DFT results

compound	symmetry	case	theory	remark	result
Ge2SSe3	Cm	-2.4% biaxial strain in the (001) plane	HSE06+D3(BJ)	-	lowest q = 0 optical phonon frequency ν_opt (minus sign if imaginary) 69.37 cm⁻¹
Co2NiAl3	C2/m	-	DFT-PBEsol	-	lowest q = 0 optical phonon frequency ν_opt (minus sign if imaginary) 161.0 cm⁻¹
Hf2Au4Cd3	P-3m1	-	DFT-PBEsol	-	lowest q = 0 optical phonon frequency ν_opt (minus sign if imaginary) 43.56 cm⁻¹
MnIr7	Fm-3m	-	DFT (r2SCAN)	not the ground state	lowest q = 0 optical phonon frequency ν_opt (minus sign if imaginary) 99.31 cm⁻¹
K2PtP2	Cmcm	-	hybrid DFT (HSE06)	-	lowest q = 0 optical phonon frequency ν_opt (minus sign if imaginary) 35.22 cm⁻¹
LuCuO2	R-3m	-1% biaxial strain in the (10-10) plane	MACE-MPA-0 (machine-learned potential)	-	lowest q = 0 optical phonon frequency ν_opt (minus sign if imaginary) 104.1 cm⁻¹
InMnGaF6	P312	(0001) in-plane biaxial strain of +1.5%	DFT-PBEsol	-	lowest q = 0 optical phonon frequency ν_opt (minus sign if imaginary) 54.18 cm⁻¹
PtSSe	C2/m	(100) in-plane biaxial strain of +1.2%	optPBE-vdW	-	lowest q = 0 optical phonon frequency ν_opt (minus sign if imaginary) 92.59 cm⁻¹
half-Heusler TiIrAs	-	pressure: 2 GPa	DFT (r2SCAN)	-	lowest q = 0 optical phonon frequency ν_opt (minus sign if imaginary) 205.0 cm⁻¹
AlB4P3As2	R3m	at 6 GPa	SG4	-	lowest q = 0 optical phonon frequency ν_opt (minus sign if imaginary) 72.35 cm⁻¹
HfZrMo4	F-43m	on the lattice of HfZrCo4	DFT (r2SCAN)	-	lowest q = 0 optical phonon frequency ν_opt (minus sign if imaginary) 162.4 cm⁻¹
TiNiSi	C2/m	-	DFT-PBEsol	-	lowest q = 0 optical phonon frequency ν_opt (minus sign if imaginary) 131.3 cm⁻¹; electron-phonon coupling constant λ 0.449; mean free path l_e of conduction electrons at 300 K 3.101 nm
Sr3Sc2O5S	P4/mmm	(001) in-plane biaxial strain of +2.25%	DFT (r2SCAN)	-	lowest q = 0 optical phonon frequency ν_opt (minus sign if imaginary) -39.97 cm⁻¹; average electronic part of the relative permittivity 4.207; n_avg (long-wavelength limit, mean over directions) 2.051; n_e − n_o -0.008
Ba2Al2O5	C2/m	-	DFT-PBEsol	-	lowest q = 0 optical phonon frequency ν_opt (minus sign if imaginary) 72.41 cm⁻¹; average electronic part of the relative permittivity 3.875; n_avg (long-wavelength limit, mean over directions) 1.968
TaNbRuCu	P2/m	-	DFT-PBEsol	-	lowest q = 0 optical phonon frequency ν_opt (minus sign if imaginary) 98.43 cm⁻¹
AgCuAl2O4	P-6m2	(0001) in-plane biaxial strain of -2.4%	DFT-PBEsol	-	lowest q = 0 optical phonon frequency ν_opt (minus sign if imaginary) 63.64 cm⁻¹; average electronic part of the relative permittivity 6.003; n_avg (long-wavelength limit, mean over directions) 2.450; n_e − n_o -0.260